compound, symmetry, theory, remark, result
La3Ge2Cl, C2/m, DFT-r2SCAN, -, net moment 0.00 μB/formula unit
La2MnFeO6, P4/mmm, vdW-DF-cx, another spin order may be lower, total magnetic moment 6.45 μB per formula unit
B-Nb2O5, C2/c, DFT-r2SCAN, -, net magnetic moment 0.00 μB/formula unit
Rb3Au3Sn2, R-3m, DFT-r2SCAN, -, total spin moment 0.00 μB per formula unit
Cr2SnTe5, P3m1, r2SCAN+rVV10, the magnetic order is undecided, net moment per formula unit 6.1 μB
Li3Pd2Ga, I41/amd, DFT-r2SCAN, -, total magnetic moment per formula unit 0.00 μB
Ag8Cd4HfSi3Te8Se8, C2, r2SCAN+rVV10, -, net magnetic moment 0.00 μB/formula unit
ScMnRuSi2, I-4m2, MS1, -, total magnetic moment 2.79 μB per formula unit